DFT results

P4/nmm LaSF(001) on F-43m ZnTe(100) by r2SCAN+rVV10 with HSE06 band edges -> valence offset (film less substrate) -2.22 eV, conduction offset (film less substrate) -1.91 eV
HfS2(0001) (P-3m1) grown on BP(110) (F-43m) by r2SCAN+rVV10 with HSE06 band edges -> valence offset (film less substrate) -0.80 eV, conduction offset (film less substrate) -0.90 eV
F-43m GaP(110) on I4/mmm Ba2ZrO4(001) by r2SCAN+rVV10 with HSE06 band edges -> valence offset (film less substrate) 0.937 eV, conduction offset (film less substrate) -1.46 eV
F-43m SiGe(110) on P-4m2 InGaP2(100) [zincblende (110)], fit 3 by r2SCAN+rVV10 (remark: this method missed its lab check) -> valence offset (film less substrate) 0.55 eV, conduction offset (film less substrate) -0.15 eV